Compound	Symmetry	System	Method	Remark	Result	measured
PbSnTe2	#11	-	r²SCAN+rVV10	-	volumetric mass density 7.27 g cm⁻³; decomposition energy (negative if stable) 36 meV per atom; cohesive energy 3.24 eV atom⁻¹	-
FeScW2O8	#2	-	r²SCAN+U	-	volumetric mass density 7.21 g cm⁻³	-
amorphous Ge0.22Te0.25Se0.53	-	-	r²SCAN+rVV10	a learned potential made the glass	gravimetric density 4.593 g cm⁻³; tensile modulus 15.906 GPa; mean coordination number 2.450; average bond length 2.465 angstrom; ΔEf -0.098 eV atom⁻¹	-
D03 triiron aluminide	-	-	r2SCAN meta-GGA	-	volumetric mass density 6.67 g cm⁻³; decomposition energy (negative if stable) 46 meV per atom; cohesive energy 4.54 eV atom⁻¹; density of states at the Fermi energy 1.13 per eV per atom	density = 6.72 g/cm³ (DO3, listed for Cr-containing Fe3Al (about 5% Cr, minor Mo, Nb, Zr, B))
WO3 (tungsten trioxide)	#14	-	r2SCAN meta-GGA	-	volumetric mass density 7.25 g cm⁻³; decomposition energy (negative if stable) -49 meV per atom; cohesive energy 6.44 eV atom⁻¹	WO3 (triclinic, P-1): density = 7.16 g/cm³, cohesive energy = 6.3084 eV per atom (0 K)
amorphous Si61Al31Sc8 oxide	-	-	a learned potential	-	specific mass 2.460 g cm⁻³; number density of atoms 71.673 atoms/nm³; mean coordination of the cations 4.186	-
Be0.75Mn0.25Se	#216	random solid solution	r2SCAN meta-GGA	-	volumetric mass density 4.34 g cm⁻³	-
NaLaS2 (sodium lanthanum sulfide)	#166	-	DFT (PBEsol)	-	volumetric mass density 3.783 g cm⁻³; nearest-neighbor distance averaged over all atoms 2.892 angstrom; a-axis length 4.187 angstrom; lattice parameter c 19.60 angstrom; ⟨d⟩ from the La site to its 6 NNs 2.864 angstrom	-